- ScInAl, (11-20) thin film, thickness ≈ 14 Å, Cd substituted for the outermost Al: DFT-HSE06 computed band gap 0.0 eV
- sulphur (S) (C2/m, No. 12), at 4 GPa: DFT (LDA) (remark: doubtful: the gap is so narrow that the bands may be crossed or inverted) computed band gap 0.0 eV; vs measured: S (native sulfur, Fddd) at ambient pressure: band gap 2.6 eV (approximate)
- γ-diindium triselenide: DFT-HSE06 computed band gap 2.0 eV; vs measured: band gap 1.81 eV (γ)
- SrAgRhF6 (P312, No. 149): DFT-r2SCAN computed band gap 2.5 eV
- ferric oxychloride (FeOCl) (Pmmn, No. 59): revPBE+D3 (remark: D3 may have made this false) computed band gap 0.3 eV; vs measured: band gap 1.9 eV
- ScIn8Ga16Al7O48 (C2, No. 5): r²SCANh computed band gap 3.7 eV
- Y2NiRhO6 (P21/c, No. 14): DFT-HSE06 computed band gap 1.2 eV
- MgIrSb (F-43m): DFT-r2SCAN computed band gap 0.0 eV
- C15H18ClF2NO (C2, No. 5): DFT-HSE06 computed band gap 5.0 eV
- Hf5In2Al (I4/mmm): DFT-r2SCAN computed band gap 0.0 eV
- 4H-germanium carbide: DFT-HSE06 computed band gap 3.0 eV
- SrCu4As2 (R-3m, No. 166): DFT-HSE06 computed band gap 0.0 eV